monoclinic CaY2Si2S8 (space group Cc, No. 9)
functional: DFT (r2SCAN)
single-axis rms displacement u_rms (Ca, 0 K): 0.060 angstrom
single-axis rms displacement u_rms (Y, 0 K): 0.044 angstrom
single-axis rms displacement u_rms (Si, 0 K): 0.050 angstrom
single-axis rms displacement u_rms (S, 0 K): 0.056 angstrom

orthorhombic BaGa2Te2S2 (space group Cccm, No. 66)
functional: r2SCAN+rVV10
single-axis rms displacement u_rms (Ba, 0 K): 0.045 angstrom
single-axis rms displacement u_rms (Ga, 0 K): 0.046 angstrom
single-axis rms displacement u_rms (Te, 0 K): 0.042 angstrom
single-axis rms displacement u_rms (S, 0 K): 0.056 angstrom

hexagonal La3BeVS7 (space group P63, No. 173)
functional: DFT (r2SCAN)
single-axis rms displacement u_rms (La, 0 K): 0.038 angstrom
single-axis rms displacement u_rms (Be, 0 K): 0.070 angstrom
single-axis rms displacement u_rms (V, 0 K): 0.044 angstrom
single-axis rms displacement u_rms (S, 0 K): 0.052 angstrom

cubic ordered Ga0.75Al0.25N (space group P-43m, No. 215)
functional: DFT (r2SCAN)
single-axis rms displacement u_rms (Ga, 0 K): 0.035 angstrom
single-axis rms displacement u_rms (Al, 0 K): 0.042 angstrom
single-axis rms displacement u_rms (N, 0 K): 0.048 angstrom

Np(P2S6)2 (space group I41/a)
functional: DFT (r2SCAN)
single-axis rms displacement u_rms (Np, 0 K): 0.035 angstrom
single-axis rms displacement u_rms (P, 0 K): 0.052 angstrom
single-axis rms displacement u_rms (S, 0 K): 0.062 angstrom